* cubic Co3O4: r2SCAN+D4 (remark: in its own antiferromagnetic order) magnetic moment 0.00 μB/atom
* VFeSb (P63/mmc), (10-10) surface, 11.3 Å film: GGA-PBEsol (remark: doubtful) magnetic moment 0.08 μB/atom
* Cu3Ti2Ta2O12 (Pn-3): r2SCAN+U magnetic moment 0.00 μB/atom
* ZnGa2SnN4 (Pmn21): r2SCAN meta-GGA magnetic moment 0.00 μB/atom
* Er2TeS2 (Immm): HSE06+D3 (remark: 4f moments left out) magnetic moment 0.00 μB/atom
* CuSc2O3(TeO3) (Pbca): r2SCAN+rVV10 magnetic moment 0.00 μB/atom
* Pb3(AsO4)2 (C2/c): r2SCANh magnetic moment 0.00 μB/atom
* Ba2AgBiTi4O12 (Amm2): r2SCAN meta-GGA magnetic moment 0.00 μB/atom
* Co7Al (Fm-3m), -0.75% [001] uniaxial strain: r2SCAN meta-GGA magnetic moment 1.46 μB/atom
* Na3TlPa2Te6 (C2/m): r2SCAN+rVV10 magnetic moment 0.00 μB/atom
* ScSbSi2Se6 (R3): r2SCAN+rVV10 magnetic moment 0.00 μB/atom
* CsFeUN3 (P21/m): r2SCAN meta-GGA magnetic moment 0.00 μB/atom
* Sr2Cu3Co2N3 (P42/mmc): r2SCAN meta-GGA magnetic moment 0.42 μB/atom
* HfTa2Bi (P4/nmm): r2SCAN+rVV10 magnetic moment 0.00 μB/atom
* CoMn7 (Fm-3m): GGA-PBEsol (remark: doubtful) magnetic moment 0.08 μB/atom
* BiPa2S6 (P-1): r2SCAN+rVV10 magnetic moment 0.00 μB/atom
* La5Pb2As (Pbam): r2SCAN+rVV10 magnetic moment 0.00 μB/atom
* CoRh2 (P4/nmm): r2SCAN meta-GGA magnetic moment 0.85 μB/atom
* Pb2TiO5 (Pnma): r2SCAN+rVV10 magnetic moment 0.00 μB/atom
* L12-ordered PtFe3: vdW-DF-cx magnetic moment 2.12 μB/atom; vs measured: saturation moment per atom = 2.2 μB (Cu3Au (L1_2) type, ordered, extrapolated to 0 K, magnetization)
* C6H20CuMnO16 (P-1): r2SCAN+U+rVV10 magnetic moment 0.09 μB/atom
* MgFePd6 (P4/mmm), (001) plane strained biaxially by +1%: MVS magnetic moment 0.56 μB/atom
* MnFePt4Ni4 (P2/m): PBEsol+SOC (remark: not the ground state) magnetic moment 0.93 μB/atom
* GdIn3O6 (I212121): r2SCAN meta-GGA magnetic moment 0.00 μB/atom